Calculated properties

Within GGA-PBEsol, Cs<sub>2</sub>AgBiCl<sub>6</sub> double perovskite [Fm-3m] is found to have a volume of the conventional unit cell (40 atoms) of 1216 Å³.

Ir<sub>6</sub>Ga<sub>3</sub>Sn<sub>2</sub>B<sub>2</sub> [P-62m] was studied in r2SCAN meta-GGA, where its unit cell volume equals 196.3 Å³ and its number of formula units Z equals 1.

Within r2SCAN meta-GGA, FeSi<sub>4</sub>P<sub>4</sub> [P1] is found to have a unit-cell volume (9 atoms) of 143.2 Å³.

Within PET-MAD-S 1.6 (machine-learned potential), Y<sub>2</sub>GeSi<sub>2</sub> [Immm] is found to have a cell volume V of 209.5 Å³ and a number of atoms in the cell of 10.

PtAu [Pm] was studied in GGA-PBE, where its volume of the conventional unit cell (6 atoms) equals 100.3 Å³ and its volume per atom equals 16.71 Å³.

Within r2SCAN meta-GGA, Ni10GeB3 [Fm-3m] is found to have a volume of the conventional unit cell (Z = 8) of 1103 Å³.

MnNi<sub>4</sub>Cu<sub>3</sub> [P4/mmm] was studied in PET-OMat-S (machine-learned potential), where its unit cell volume (Z = 1) equals 90.52 Å³.

fluorite-type NbH2 [Fm-3m] was studied in GGA-PBE, where its volume of the unit cell equals 94.80 Å³ and its number of formula units Z equals 4.